According to HSE06+BSE, CaPbF6 (calcium hexafluoroplumbate) (space group R-3) has a lowest direct exciton binding energy of 1.621 eV, a photon energy of the first optically allowed exciton resonance of 3.156 eV and a BSE refractive index at 589 nm of 1.786.

At the HSE06+BSE level, an ultrathin sheet of PbI2 (lead iodide) (space group P3m1) (2 monolayers) shows a lowest direct exciton binding energy of 0.469 eV.

According to HSE06+BSE, Mg2YAsO6 (space group R3) (R3 chemical order, 46% hetero-pairs) has a lowest direct exciton binding energy of 0.663 eV, a photon energy of the first optically allowed exciton resonance of 5.326 eV and a BSE refractive index at 589 nm of 1.951.

According to HSE06+BSE, SrLi6F8 (space group R-3) has a lowest direct exciton binding energy of 1.852 eV, a photon energy of the first optically allowed exciton resonance of 7.982 eV and a BSE refractive index at 589 nm of 1.465.

According to HSE06+BSE, SrMgZn2F8 (space group Cmmm) (under biaxial strain of +2.4% in the (001) plane, other dimensions fixed) has a lowest direct exciton binding energy of 2.020 eV, a photon energy of the first optically allowed exciton resonance of 5.864 eV and a BSE refractive index at 589 nm of 1.533.

At the HSE06+BSE level, Mg2PbCl6 (space group P-31m) (biaxially strained by -1.5% in the (0001) plane) shows a lowest direct exciton binding energy of 0.795 eV, a photon energy of the first optically allowed exciton resonance of 4.468 eV and a BSE refractive index at 589 nm of 2.077.

At the G0W0+BSE level, LiNbO3-type MgTiO3 (space group R3c) shows a lowest direct exciton binding energy of 1.038 eV, a photon energy of the first optically allowed exciton resonance of 5.082 eV and a BSE refractive index at 589 nm of 2.126. Experiment gives MgTiO3 (geikielite (hexagonal), R-3) a refractive index of 2.19 (mean index).

At the HSE06+BSE level, RbBaP (space group F-43m) shows a lowest direct exciton binding energy of 0.370 eV.

At the HSE06+BSE level, RaAs2O6 (space group P-31m) shows a lowest direct exciton binding energy of 0.684 eV and a BSE refractive index at 589 nm of 1.923.

At the HSE06+BSE level, cubic perovskite cesium zinc trifluoride shows a lowest direct exciton binding energy of 1.245 eV and a BSE refractive index at 589 nm of 1.646.

According to HSE06+BSE, Mg2ZrTiO6 (space group R3) has a lowest direct exciton binding energy of 1.069 eV, a photon energy of the first optically allowed exciton resonance of 4.442 eV, a strong-absorption onset (α = 10 μm⁻¹) of 4.467 eV, a reflectance at 589 nm of 14.21 % and a 589 nm refractive index of 2.210.

At the HSE06+BSE level, Cs4BiAsO5 (space group Cm) shows a lowest direct exciton binding energy of 1.085 eV, a photon energy of the first optically allowed exciton resonance of 2.602 eV and a strong-absorption onset (α = 10 μm⁻¹) of 2.520 eV.

According to HSE06+BSE, Y2AsPO6 (space group R3m) (at the lattice parameters of Sc2AsPO6) has a lowest direct exciton binding energy of 0.796 eV, a photon energy of the first optically allowed exciton resonance of 4.337 eV and a BSE refractive index at 589 nm of 1.955.

According to HSE06+BSE, β-cristobalite silica (space group I-42d) has a lowest direct exciton binding energy of 1.335 eV and a BSE refractive index at 589 nm of 1.521. Measurements on SiO2 (amorphous, fused silica glass) find a refractive index of 1.458 (at 589 nm). Measurements on SiO2 (α-quartz, P3121) find an exciton binding energy of 0.6 eV (single crystal, approximate, absorption edge minus first exciton peak).

According to G0W0+BSE, Cs2Pb2BrCl5 (space group Cm) has a lowest direct exciton binding energy of 0.840 eV, a photon energy of the first optically allowed exciton resonance of 4.489 eV and a BSE refractive index at 589 nm of 1.941.

At the HSE06+BSE level, MgLa2HfO6 (space group R-3) (at the lattice parameters of MgLa2GeO6) (remark: doubtful) shows a lowest direct exciton binding energy of 0.608 eV, a photon energy of the first optically allowed exciton resonance of 5.924 eV and a BSE refractive index at 589 nm of 2.164.